| Formula | Symmetry | Case | Functional | Result |
|---|---|---|---|---|
| RbCuTe | P6₃/mmc, No. 194 | - | BEEF-vdW | lowest ω_opt(Γ) (< 0 if imaginary) 34.73 cm-1 |
| LiLu2RuO6 | P21/c | -1.6% uniaxial strain along [010] | PET-OMat-S (machine-learned potential) | lowest ω_opt(Γ) (< 0 if imaginary) 55.17 cm-1 |
| CdSiF₆ | R3̄, No. 148 | +2% biaxial strain in the (10-10) plane, other dimensions held | DFT-r2SCAN | lowest ω_opt(Γ) (< 0 if imaginary) 109.9 cm-1 |
| Pb₃Sn₃S₂Se₄ | P3̄m1, No. 164 | - | DFT-r2SCAN | lowest ω_opt(Γ) (< 0 if imaginary) -38.47 cm-1 |
| Lu₂SiSe | P4/mmm, No. 123 | - | PET-OMat-S (machine-learned potential) | lowest ω_opt(Γ) (< 0 if imaginary) 62.28 cm-1 |
| Al₄N₃P | P4̄3m, No. 215 | - | vdW-DF-cx | lowest ω_opt(Γ) (< 0 if imaginary) 232.3 cm-1 |
| BaSrCa₂Sb₂O | I4mm, No. 107 | - | DFT-HSE06 | lowest ω_opt(Γ) (< 0 if imaginary) 65.48 cm-1 |
| HgCu₄ | I4/m, No. 87 | - | PET-OMat-S (machine-learned potential) | lowest ω_opt(Γ) (< 0 if imaginary) 94.99 cm-1 |
| WMnNiAl | F4̄3m, No. 216 | +4.5% shear strain between [001] and [110] | PET-OMat-S (machine-learned potential) | lowest ω_opt(Γ) (< 0 if imaginary) 168.7 cm-1 |
| ZnAl2SiN4 | I-42m | - | DFT-r2SCAN | lowest ω_opt(Γ) (< 0 if imaginary) 219.1 cm-1; ⟨ε_∞⟩ 4.568; n_avg (long-wavelength limit, mean over directions) 2.137; refractive index difference n_e − n_o -0.024 |
| pseudowollastonite-type SrSiO₃ | - | +1.6% biaxial strain in the (100) plane | rigid-ion Morse (force field) | lowest ω_opt(Γ) (< 0 if imaginary) 60.79 cm-1 |
| C₁₈H₁₅IF₃NO | P1, No. 1 | - | SevenNet-l3i5+D3(BJ) (machine-learned potential) | lowest ω_opt(Γ) (< 0 if imaginary) 32.97 cm-1 |